DFT results

At the r2SCAN+rVV10 level, orthorhombic AsInSe (Pbam) shows a magnetic moment of 0.00 μB per formula unit.

At the r2SCAN level, monoclinic La2Te5Yb2 (C2/m) shows a magnetic moment of 0.00 μB per formula unit.

According to r2SCAN+rVV10, β-Ag2Te has a magnetic moment of 0.00 μB per formula unit.

According to r2SCAN+rVV10, monoclinic I3LaY (C2/m) has a magnetic moment of 0.00 μB per formula unit.

At the HSE12 level, monoclinic AuFe2Pd8 (C2/m) shows a magnetic moment of 9.45 μB per formula unit.

At the r2SCAN+rVV10 level, tetragonal Sb2SiTa5 (I4/mcm) shows a magnetic moment of 0.00 μB per formula unit.

At the r2SCAN level, Cs2TlInF6 (Fm-3m) shows a magnetic moment of 0.00 μB per formula unit.

At the PBEsol level, tetragonal CMn4P (I422) (remark: another spin order may be lower) shows a magnetic moment of 2.73 μB per formula unit.